First-principles data

Compound & Symmetry & System & Method & Remark & Result \\
\hline
InB$_{5}$O$_{8}$(OH)$_{2}$ & C2, #5 & - & HSE06 & - & clamped-ion dielectric permittivity ε(∞) 2.91; optical index n 1.71; birefringence δ 0.053; reflectivity below the band gap 0.068; electronic polarizability α$_{e}$ 13.3 Å³ per formula unit \\
Pmmn Cu3Sn(001) on I4/mmm Sr2TiO4(110) & - & - & r2SCAN+rVV10 & this method failed a lab check: work of separation & work of separation (WoS) 0.72 J m⁻² \\
MgNb$_{4}$Ir$_{5}$ & P4/mmm, #123 & - & r2SCAN & - & DOS at E$_{F}$ 0.75 per eV per atom \\
Na$_{6}$OBr$_{4}$ & R-3c, #167 & - & r2SCAN & - & E_above_hull 34 meV per atom; cohesive energy 2.99 eV/atom; ρ 3.02 g/cm³ \\
AuPSe & Pca2$_{1}$, #29 & - & r2SCAN+rVV10 & - & hole eff. mass (a direction) 0.34 m₀; hole effective mass along the c axis 0.55 m₀; hole mass along the b-axis 0.96 m₀ \\
Rb2SnO2 & P212121 & holes & HSE06+SOC & - & maximum power factor divided by relaxation time at 300 K 4.6 ×10¹⁰ W/(m K² s); maximum power factor divided by relaxation time at 600 K 9.7 ×10¹⁰ W/(m K² s); maximum power factor divided by relaxation time at 900 K 13 ×10¹⁰ W/(m K² s) \\
AcRuO3 & Pnma & neutral O vacancy & r2SCAN+U & - & total magnetic moment change ΔM upon vacancy formation 0.00 μ_B \\
Cd$_{4}$Pt$_{2}$InAl & P-6m2, #187 & - & LDA & - & electronic density of states near the Fermi level (within about 0.2 eV) 0.208 states/eV per atom \\
Fe5Ir & P4/mmm & - & r2SCAN & - & iron 3d density of states at the Fermi energy per eV per iron atom 0.42; iridium 5d density of states at the Fermi energy per eV per iridium atom 0.30 \\
Ca2Cu4Si3P & P4mm & - & r2SCAN & - & DOS at E$_{F}$ 0.26 per eV per atom \\
BaAgSn$_{2}$S$_{4}$ & Cmcm, #63 & - & r2SCAN+rVV10 & - & CIE 1976 lightness 64; CIELAB a* 0.00; b* value -5; CIELAB chroma C* 5 \\
K$_{3}$Ag$_{3}$Ta$_{2}$S$_{8}$ & C2/c, #15 & - & r2SCAN+rVV10 & - & E_above_hull 0.0 meV per atom; cohesive energy 4.38 eV/atom; ρ 4.08 g/cm³; DFT+SOC formation energy -1.026 eV/atom \\
Zr$_{6}$AuGa & Pm-3, #200 & - & r2SCAN & - & volume-normalised absorption cross-section of a small spherical particle in water over 400–700 nm 15 μm²/μm³; volume-normalised absorption cross-section of a small spherical particle in water over 700–1350 nm 3.1 μm²/μm³ \\
In$_{2}$Ga$_{3}$P$_{5}$ & Imm2, #44 & -0.8% isotropic strain within the (100) plane & PBEsol & - & average electron effective mass 0.09 m₀ \\
Sc$_{2}$HfPd$_{3}$ & Cmmm, #65 & - & r2SCAN & - & per-atom electron population of the occupied Sc(3d) states 1.7; occupied Sc 3d band center relative to the Fermi level -2.32 eV; per-atom electron population of the occupied Hf(5d) states 2.9; occupied Hf 5d band center relative to the Fermi level -2.97 eV; per-atom electron population of the occupied Pd(4d) states 9.2; occupied Pd 4d band center relative to the Fermi level -3.84 eV \\
CuRuI$_{6}$ & C2/m, #12 & - & r2SCAN+U+rVV10 & - & resistivity × MFP, worst axis 106 ×10⁻¹⁶ Ω m² \\